Crystal; Space group; Method; Energy of formation [eV/atom]
Sc₂TiO₅; Pnma; r²SCAN; -3.58
Ti₂Rh; Cmcm; r²SCAN; -0.62
CsScS₂; P6₃/mmc; HSE; -1.90
MgCu2SiSTe3; Cm; r²SCAN; -0.44
Zn₂Pb₂BiAsSb₂; P1; r²SCAN; -0.01
Ca3Ni4Al7; C2/m; r²SCAN; -0.41
Sr₃MgGe₂O₈; C2/c; r²SCAN; -2.70
UIrGa5; P4/mmm; r²SCAN; -0.54
GaPOS₃; P1; r²SCAN; -0.91
Ra3La4O9; Cc; r²SCAN; -3.21
Cs₂K₂ZnBi₂; R-3m; r2SCAN+rVV10; -0.48
Rb₁₂WO₆; R-3; r²SCAN; -1.21
Cu₂Cr₃SbS₈; R-3m; r2SCAN+rVV10; -0.84
MoPtNi₂; I-4m2; r2SCAN+rVV10; -0.17
Ca₃Pd₂Ag; P4/mmm; r²SCAN; -0.55
HfZrN₂O; I4mm; GGA-PBEsol; -2.27